Crystal & Symmetry & Method & Remark & Result \\
\hline
Li$_{2}$AcInO$_{4}$ & No. 121 & DFT-HSE06 & - & calculated minimum direct band gap 4.24 eV; calculated E$_{g}$ (with SOC) 4.01 eV; calculated min. direct gap (incl. SOC) 4.01 eV \\
LuCrO$_{4}$ & No. 98 & r²SCAN+U & - & basal-plane hole effective mass 15 m0; m$_{h}$* along c 2.4 m0 \\
TiTaN$_{2}$ & No. 123 & DFT-r2SCAN & - & DOS at the Fermi level 0.42 per eV per atom \\
Zn$_{2}$In$_{2}$O$_{5}$ & No. 160 & DFT-r2SCAN & signs depend on the cell's orientation & second harmonic generation (SHG) coefficient d$_{22}$ 1.55 pm/V; second harmonic generation (SHG) coefficient d$_{33}$ -1.42 pm/V; second harmonic generation (SHG) coefficient d$_{31}$ -0.11 pm/V \\